DFT results

Within DFT-PBEsol, Ba2ScSbO6 (Fm-3m) is found to have a cell volume V of 548.4 Å³ and a number of formula units Z of 4. Within DFT-PBE, PrMn2ZnP3 (Cmcm) is found to have a cell volume V (28 atoms) of 553.6 Å³. Within GFN1-xTB (tight binding), boron nitride (Fmm2) is found to have a cell volume V (Z = 4) of 74.29 Å³ and a volume per atom of 9.286 Å³. Within DFT-r2SCAN, SrAg4F12 (Im-3m) is found to have a cell volume V (34 atoms) of 581.1 Å³.